Computed values

When Cu$_{7}$AgF$_{12}$ [Im-3] is calculated with r2SCAN, the net magnetization is 0.20 T and the P(E$_{F}$) is -100 %.